Computed values

PET-OMat-S+D3(BJ) (machine-learned potential) gives Be₂SnGeP₄ (I4̄) ((001) in-plane biaxial strain of -1.5%, no out-of-plane cell relaxation) a lowest optical phonon at the zone centre (negative if imaginary) of 112.5 cm⁻¹.

rev-vdW-DF2 gives CsAgCdTe₂ (I4̄m2) a calculated band gap of 0.9 eV.

r²SCAN gives Mn₃C (Pnma) a volume of 11 Å³/atom.

r2SCAN shifted to the HSE06 gap gives CsMgPdF₆ (Imma) a calculated onset above band gap of 0.14 eV, an onset of direct absorption at 10 per μm of 3.25 eV, a direct absorption at 589 nm of 0.00 per μm and an efficiency of an ideal solar cell 0.5 μm thick by direct absorption of 4.6 %.